Computed values

Crystal	Symmetry	Method	E$_{hull}$ [meV per atom]	Crystal binding energy relative to isolated atoms [eV per atom]	Electronic DOS g(E$_F$) [per eV per atom]	Sommerfeld constant without mass enhancement [mJ/(mol K²)]	Density [g/cm3]
Co2SeS3	P-3m1	r²SCAN+rVV10	116	4.01	0.72	10.14	5.19
Sc$_2$NiGa$_3$	Cm	r²SCAN	42	4.21	0.47	6.72	5.94